Calculated properties

## BeS0.631Se0.369 in F-43m, random solid solution
r2SCAN results
avg. NN spacing (Be–S): 2.12 Å
avg. NN spacing (Be–Se): 2.21 Å

## Y6Mg5Ga in Cmmm
r2SCAN results
remark: metallic, and in good metals electrons carry most of the heat
B/G: 1.61
vl: 4.80 km s⁻¹
transverse wave speed cT: 2.80 km s⁻¹
average elastic wave velocity vm: 3.10 km s⁻¹
θD: 309 K
minimum lattice thermal conductivity: 0.65 W/(m·K)

## Mg14ZrMn in Amm2
r2SCAN results
computed bandgap energy: 0.0 eV

## orthorhombic BiNbO4(010)/orthorhombic BiGaO3(001)
r²SCAN+rVV10 results
interfacial work of separation: 0.619 J/m2
closest atomic contact across the interface: 2.59 Å
interface dipole barrier: -1.90 eV

## NbMn4Zn in F-43m
r2SCAN results
Fermi-level density of states: 0.53 per eV per atom

## ordered HgGaSe1.5Te0.5 in R3m
r²SCAN+D3(BJ) results
ΔHf: -0.2 eV atom⁻¹

## Zr3Ga2 in P4/mbm
v2-sregTM results
average DOS within approximately ±0.2 eV of the Fermi level: 1.113 states/eV per atom

## LiNbO3-type MgTiO3 in R3c
HSE06 results
net magnetic moment μ: 0.0 μB/atom

## gray As in R-3m, sheet, 2 layers
rVV10 results
electron effective mass m*: 0.22 m₀

## KMgCuSe2 in P2/c, under 2 GPa
LDA results
cell volume per atom: 22 Å3/atom

## BaBiS2F in P4/nmm, (100) face, 6.3 Å thick film
HSE06 results
surface electron affinity (EA): 4.0 eV

## K2HfCl2F4 in C2/m
HSE06 results
computed bandgap energy: 7.4 eV